DFT results

According to r2SCAN meta-GGA, CuZn$_{2}$Ga (space group #63) has a nearest neighbours (Cu–Ga) of 2.41 Å and a nearest neighbours (Cu–Zn) of 2.51 Å.
At the r2SCAN meta-GGA level, KAg$_{3}$In$_{2}$ (space group #63) shows a calculated band gap of 0.0 eV.
According to r2SCAN meta-GGA, Mg2BiH (space group Pnma) has a mean Bader charge (Mg) of 1.59 e, a mean Bader charge (Bi) of -2.23 e and a mean Bader charge (H) of -0.95 e.
At the r2SCAN+U level, Sr6InCr(BO3)6 (space group R-3) shows a hole mass (in the ab plane) of 30 m_e and a hole mass (along c) of 9.4 m_e.